crystal	theory	remark	band offset VBM(bottom layer) − VBM(top layer) [eV]
zirconium nitride bromide/lead iodide vdW heterojunction	r2SCAN+rVV10 with HSE06 band edges	this method failed a lab check: barrier for holes	0.216